Formula & Functional & Work of separation per unit area [J/m²] & Minimum atom–atom distance between film and substrate [angstrom] & Contact potential difference [eV] \\
\hline
face-centered cubic Au(100)/CuAu-I-type MnPt(001) interface & r2SCAN+rVV10 & 3.86 & 2.76 & 0.655 \\